First-principles data

We ran r2SCAN+rVV10 on C₁₂H₁₅ClO₃ in P2₁, monoclinic and found that its CBM effective mass is 6.80 m₀. When Cs2ZnBr4 in Pnma is calculated with r2SCAN+rVV10, the VB1–VB2 splitting is 0.00 eV. When amorphous (SiO₂)₀.₆₉(CaO)₀.₃₁ is calculated with r2SCAN+rVV10 (remark: a learned potential made the glass), the mass density (ρ) is 2.523 g cm⁻³, the E-modulus is 67.257 GPa, the avg. CN of cations is 4.549, the average distance between bonded atoms is 1.915 Å and the energy of formation ΔE_f is -3.096 eV atom⁻¹. When VOF3 in P21/c is calculated with DFT (r2SCAN), the hole effective mass in the Fröhlich model is 14 m₀ and the Fröhlich-model mass m* of conduction electrons is 22 m₀. We ran DFT (r2SCAN) on MnCu₃Au₄ in Pmma, orthorhombic and found that its volume is 15 A^3/atom. When Hf₈CoRhZn₂ in I4/mmm, tetragonal is calculated with MACE-MPA-0 (machine-learned potential), the arithmetic mean of the Voigt and Reuss shear moduli is 48.63 GPa, the Young's modulus (Voigt–Reuss–Hill average) is 129.4 GPa, the Γ-point frequency of the computational cell's topmost phonon branch is 162.5 1/cm, the enthalpy of mixing ΔH_mix from the P4/mmm end members Hf₄RhZn and Hf₄CoZn is 5.350 meV/atom, the Poisson's ratio (Hill) is 0.330 and the polycrystalline longitudinal sound velocity is 3.912 km s⁻¹. When Zr3Ga3Al2 in Pmmm is calculated with PET-OMAD-S (machine-learned potential) (remark: without LO-TO splitting), the highest phonon wavenumber at q = 0 (without LO–TO splitting) is 302 1/cm. When RhAg₂Zn₄ in I4/mmm, tetragonal is calculated with PET-OMat-S (machine-learned potential), the arithmetic mean of the Voigt and Reuss shear moduli is 42.50 GPa, the Young's modulus (Voigt–Reuss–Hill average) is 111.5 GPa, the elastic constant C11 is 159.7 GPa, the elastic constant C12 is 53.33 GPa, the elastic constant C13 is 82.74 GPa and the elastic constant C33 is 132.4 GPa. When Nb₂V₁₀Au₃Hg in Pmmm, orthorhombic is calculated with DFT (r2SCAN), the formation energy per atom is 0.0 eV atom⁻¹. When CaYbH₂Cl₂ in P4mm, tetragonal is calculated with DFT (r2SCAN), the EFG V_zz (Ca) is 0.74 ×10²¹ V/m², the Ca-site field-gradient asymmetry parameter is 0.00, the modulus of the calcium nuclear quadrupole coupling e²Qq/h is 0.733 MHz, the highest NQR transition frequency for Ca is 0.157 MHz, the EFG V_zz (H) is -0.054 ×10²¹ V/m² and the H-site field-gradient asymmetry parameter is 0.16. When BaAu₂GaGe in P4/nmm, tetragonal is calculated with DFT (r2SCAN) (remark: metallic, and in good metals electrons carry most of the heat), the Pugh ratio (K/G) is 2.46, the P-wave velocity V_P is 3.37 km s⁻¹, the speed of sound (transverse waves) is 1.73 km s⁻¹, the average acoustic velocity is 1.94 km s⁻¹, the T_D is 204 K and the minimum phonon thermal conductivity is 0.47 W/(m·K). We ran DFT (r2SCAN) on NiPd₅Se₈ in F-43m, cubic and found that its interband part of Im ε(ω) at a photon energy of 0.5 eV is 52, its interband part of Im ε(ω) at a photon energy of 0.75 eV is 45, its interband part of Im ε(ω) at a photon energy of 1 eV is 34, its interband part of Im ε(ω) at a photon energy of 1.25 eV is 37, its interband part of Im ε(ω) at a photon energy of 1.5 eV is 30 and its interband part of Im ε(ω) at a photon energy of 2 eV is 17. When amorphous (SiO₂)₀.₅₉₁(B₂O₃)₀.₁₃₆(ZnO)₀.₂₇₃ is calculated with DFT (r2SCAN) (remark: a learned potential made the glass), the static dielectric constant is 5.19. When MnGaTeO₆ in C2/c, monoclinic (temperature: 600 K) is calculated with r2SCAN+U, the third-order force as a percentage of the second-order force for classical thermal displacements is 18, the percentage contribution of four-phonon processes to the scattering of heat-carrying phonons is 7 and the percentage contribution of tunneling to thermal conductivity is 15. We ran hybrid DFT (HSE06) on the Cs₄MnAs₂S₈(010) surface in P-1, triclinic (Cs-terminated, with 2 S beneath, from the bulk band edges) and found that its surface ionization potential is 4.6 eV. We ran DFT (r2SCAN) on ZrMnRhIr in F-43m, cubic and found that its net magnetic moment μ is 1.3 μB per atom. We ran rVV10 on ZrTe2S in P21/m and found that its lowest ω_opt(Γ) (< 0 if imaginary) is 48.02 1/cm. We ran r2SCAN+DMFT at 600 K with a fixed double counting on Ti₇VRu₁₆Ge₈ in Fm-3m, cubic (double counting: fixed, bands: r2scan, kelvin: 600) and found that its magnetic-ion contribution to the states at the poorer edge of the DMFT gap (0 if there is no gap or a wide band sets it) is 0.00 %. When Sr2B2O5 in Immm is calculated with DFT (r2SCAN), the distance to the convex hull is 91 meV/atom, the E_coh per atom is 6.29 eV atom⁻¹ and the calculated density is 3.25 g cm⁻³. We ran DFT (r2SCAN) on HfFe6P4 in P-6m2 and found that its average Bader charge of Hf is 1.79 e, its average Bader charge of Fe is 0.31 e and its average Bader charge of P is -0.91 e. We ran DD-PBE0 on CsPbInCl₆ in P312, trigonal and found that its theoretical bandgap is 5.9 eV. When the Sn₂As₃P(013) surface in Imm2, orthorhombic is calculated with DFT (r2SCAN) (remark: may be polar), the surface energy γ is 0.4 J m-2. We ran DFT (r2SCAN) on the Sr₃Mg₂Cu₂P₄(0001) surface in P-3m1, trigonal (Mg-terminated, with P beneath) and found that its shift of the outer Mg atoms toward the vacuum, relative to the slab midplane is -0.11 Å. We ran hybrid DFT (HSE06) on KCrF₂Cl₂ in P4/mmm, tetragonal (at the lattice parameters of KTiF₂Cl₂) and found that its theoretical bandgap is 3.3 eV. We ran hybrid DFT (HSE06) on the SrSn₂Se₃(101) surface in Immm, orthorhombic (SnSe-terminated, with SrSe beneath, from the bulk band edges) and found that its surface ionization potential is 4.2 eV. When K₂C₆O₄Br₂·2H₂O in P2₁/c, monoclinic is calculated with r2SCAN and r2SCAN+rVV10, the static ε_r is 6. We ran DFT (r2SCAN) on hafnium titanate in P2/c, monoclinic (temperature: 300 K) and found that its phononic part of the thermal conductivity is 5.0 W/(m·K), its k_L (no isotope scattering) is 5.0 W/(m·K), its κ_lat (grain size 100 nm) is 3.9 W/(m·K), its lattice thermal diffusivity is 1.7 mm²/s, its isochoric heat capacity Cv is 2.92 MJ/(m³ K) and its heat-capacity-weighted anharmonic phonon linewidth as a percentage of frequency is 2.8. When Ca₂Pt₃AuSn₄ in P-4m2, tetragonal is calculated with DFT (r2SCAN), the mean Bader atomic volume of calcium is 15.2 Å³, the mean Bader atomic volume of platinum is 28.3 Å³, the mean Bader atomic volume of gold is 25.7 Å³ and the mean Bader atomic volume of tin is 21.7 Å³. We ran DFT (r2SCAN) on Zr₂MoZn in P4/mmm, tetragonal and found that its plasma frequency ω_p is 4.86 eV, its root-mean-square Fermi velocity is 4.25 ×10⁵ m/s, its ρλ is 9.59 ×10⁻¹⁶ Ω m², its ω_p,min is 4.19 eV, its ħω_p (max) is 5.16 eV and its resistivity scaling figure of merit ρλ for the best axis is 8.58 ×10⁻¹⁶ Ω m². When C₁₂H₁₅NO in P2₁, monoclinic is calculated with r2SCAN+rVV10, the formation energy per atom is -0.1 eV atom⁻¹. We ran r2SCAN with HSE06 band edges on Ti on Ta's site in Ag7TaS6 in Pc (in the growth that favours it most) and found that its defect formation energy at mid-gap is 0.02 eV. When PdCrSbO₆ in P4₂nm, tetragonal (temperature: 300 K) is calculated with r2SCAN+U, the phononic part of the thermal conductivity is 29 W/(m·K), the k_L (no isotope scattering) is 30 W/(m·K), the κ_lat (grain size 100 nm) is 16 W/(m·K), the lattice thermal diffusivity is 11 mm²/s, the isochoric heat capacity Cv is 2.75 MJ/(m³ K) and the heat-capacity-weighted anharmonic phonon linewidth as a percentage of frequency is 0.61.